DFT results

Ti2N2BrCl (space group Pc, #7) / r2SCAN+rVV10 / net magnetic moment μ 0.0 μB per atom
Sm2FeMoO6 (space group P21/c) / HSE06 (remark: 4f moments left out) / net magnetic moment μ 0.2 μB per atom